First-principles data

Q: What does r2SCAN give for tetragonal CuInSiS4 (space group I-4) (at T = 300 K)?
A: The lattice contribution to the thermal conductivity along a within one grain of size 100 nm is 2.9 W/(m·K), the lattice thermal conductivity κ_L of an individual 100 nm crystallite along the b axis is 2.9 W/(m·K) and the lattice thermal conductivity κ_L of an individual 100 nm crystallite along the c axis is 4.0 W/(m·K).

Q: What does r²SCAN+U give for rhombohedral Sr3ScCrO6 (space group R-3c) (at T = 300 K)?
A: The lattice contribution to the thermal conductivity along a within one grain of size 100 nm is 3.8 W/(m·K), the lattice thermal conductivity κ_L of an individual 100 nm crystallite along the b axis is 3.8 W/(m·K) and the lattice thermal conductivity κ_L of an individual 100 nm crystallite along the c axis is 11 W/(m·K).

Task: estimate the r2SCAN result for monoclinic MgZn2Se3 (space group Cc) (at T = 300 K).
Answer: lattice contribution to the thermal conductivity along a within one grain of size 100 nm 5.3 W/(m·K), lattice thermal conductivity κ_L of an individual 100 nm crystallite along the b axis 4.7 W/(m·K) and lattice thermal conductivity κ_L of an individual 100 nm crystallite along the c axis 5.5 W/(m·K)

Q: What does r2SCAN give for orthorhombic magnesia (MgO) (space group Ibam) (at T = 600 K)?
A: The lattice contribution to the thermal conductivity along a within one grain of size 100 nm is 6.6 W/(m·K), the lattice thermal conductivity κ_L of an individual 100 nm crystallite along the b axis is 7.0 W/(m·K) and the lattice thermal conductivity κ_L of an individual 100 nm crystallite along the c axis is 22 W/(m·K).

Q: What does r²SCAN+rVV10 give for BaSrMgSbP (space group Cmc21) (at 300 K)?
A: The lattice contribution to the thermal conductivity along a within one grain of size 100 nm is 3.1 W/(m·K), the lattice thermal conductivity κ_L of an individual 100 nm crystallite along the b axis is 1.1 W/(m·K) and the lattice thermal conductivity κ_L of an individual 100 nm crystallite along the c axis is 1.6 W/(m·K).

Task: estimate the r2SCAN result for trigonal CaBiSbO6 (space group P-31c) (at T = 300 K).
Answer: lattice contribution to the thermal conductivity along a within one grain of size 100 nm 5.7 W/(m·K), lattice thermal conductivity κ_L of an individual 100 nm crystallite along the b axis 5.7 W/(m·K) and lattice thermal conductivity κ_L of an individual 100 nm crystallite along the c axis 2.4 W/(m·K)

Q: What does r2SCAN give for CdGe2O5 (space group P-1) (at 600 K)?
A: The lattice contribution to the thermal conductivity along a within one grain of size 100 nm is 2.1 W/(m·K), the lattice thermal conductivity κ_L of an individual 100 nm crystallite along the b axis is 1.9 W/(m·K) and the lattice thermal conductivity κ_L of an individual 100 nm crystallite along the c axis is 1.9 W/(m·K).

Q: What does r²SCAN+U give for orthorhombic Fe2ZrO5 (space group Cmcm) (at T = 600 K)?
A: The lattice contribution to the thermal conductivity along a within one grain of size 100 nm is 2.6 W/(m·K), the lattice thermal conductivity κ_L of an individual 100 nm crystallite along the b axis is 2.3 W/(m·K) and the lattice thermal conductivity κ_L of an individual 100 nm crystallite along the c axis is 2.9 W/(m·K).